First-principles data

With GGA-PBEsol, we obtain for hexagonal La2O2S (-2% uniaxial strain parallel to [1-100]) an energy relative to the unstrained cell of 3.062 meV/atom and a uniaxial stress, positive in tension of -2.467 GPa.

Calculations on orthorhombic Pb2ZnS2Se in Cmc21, No. 36 ((001) biaxial strain, ε = -1.5%) with PET-OMAD-S (machine-learned potential) yield an energy relative to the unstrained cell of 2.965 meV/atom and a mean in-plane stress, positive in tension of -1.159 GPa.

With PET-OMat-S (machine-learned potential), we obtain for monoclinic Ba2SrPbSe4 in P2/m, No. 10 ((001) biaxial strain, ε = +1.5%) an energy relative to the unstrained cell of 2.816 meV/atom and a mean in-plane stress, positive in tension of 0.872 GPa.

With PET-MAD-S 1.6 (machine-learned potential), we obtain for orthorhombic Cu2GeTe3 in Imm2, No. 44 (+2% (010) biaxial strain, out-of-plane dimension fixed) an energy relative to the unstrained cell of 8.012 meV/atom and a mean in-plane stress, positive in tension of 2.274 GPa.

With GFN1-xTB (tight binding), we obtain for In5P4Sb in Imm2 (-3.6% biaxial strain in the (100) plane, other dimensions held) an energy relative to the unstrained cell of 34.36 meV/atom and a mean in-plane stress, positive in tension of -5.817 GPa.

With vdW-DF3-opt2, we obtain for tetragonal NbAs in I41md, No. 109 ((110) biaxial strain, ε = -2%) an energy relative to the unstrained cell of 18.35 meV/atom and a mean in-plane stress, positive in tension of -8.512 GPa.

With r2SCAN-L, we obtain for MnP-type PdSi in Pnma, No. 62 ((100) biaxial strain, ε = -2.4%) (remark: doubtful) an energy relative to the unstrained cell of 11.93 meV/atom.

With MACE-MPA-0 (machine-learned potential), we obtain for cubic Ag in Fm-3m, No. 225 ((111) biaxial strain, ε = -0.75%) an energy relative to the unstrained cell of 0.979 meV/atom and a mean in-plane stress, positive in tension of -1.188 GPa.

With PET-OMat-S (machine-learned potential), we obtain for beta-Sn (-3.6% uniaxial strain parallel to [100]) an energy relative to the unstrained cell of 1.908 meV/atom and a uniaxial stress, positive in tension of -0.796 GPa.

With SG4, we obtain for orthorhombic Cu2SiS3 in Cmc21, No. 36 (+2% uniaxial strain parallel to [100]) an energy relative to the unstrained cell of 2.009 meV/atom and a uniaxial stress, positive in tension of 2.027 GPa.

Calculations on IrIn6O12 in R-3 (+0.5% uniaxial strain along [0001]) with r²SCAN yield an energy relative to the unstrained cell of 0.135 meV/atom and a uniaxial stress, positive in tension of 0.927 GPa.

With GGA-PBEsol, we obtain for tetragonal K4GaBr5 in I4, No. 79 ((001) biaxial strain, ε = +2%) an energy relative to the unstrained cell of 3.275 meV/atom and a mean in-plane stress, positive in tension of 0.728 GPa.